Computed values

Within r2SCAN+D3(BJ)-ATM, La4N2Se3 in Pnnm is found to have a unit cell volume (18 atoms) of 463.9 Å³.

Ag was studied in CHGNet 0.3.0 (machine-learned potential), where its unit cell volume (4 atoms) equals 71.94 Å³.

CuC2N3 in Cmcm was studied in r2SCAN+D3(BJ), where its unit cell volume equals 308.1 Å³, its number of atoms in the cell equals 24 and its volume per atom equals 12.84 Å³.

Within CHGNet 0.3.0 (machine-learned potential), Tl5Bi3 in I4/mcm is found to have a unit cell volume of 1081 Å³ and a number of formula units Z of 4.

Within r2SCANh, SrSnAs2 in C2/c is found to have a unit cell volume of 1900 Å³ and a number of atoms in the cell of 64.

RuNi3Si2 in P4mm was studied in GGA-PBEsol, where its unit cell volume equals 69.22 Å³ and its number of formula units Z equals 1.

Ti6Mn3TlIn2 in Cmmm was studied in HSE06, where its unit cell volume (Z = 2) equals 381.2 Å³ and its volume per atom equals 15.88 Å³.

Cd2Mn2SeTe3 in Cm was studied in GGA-PBEsol, where its unit cell volume (16 atoms) equals 488.3 Å³.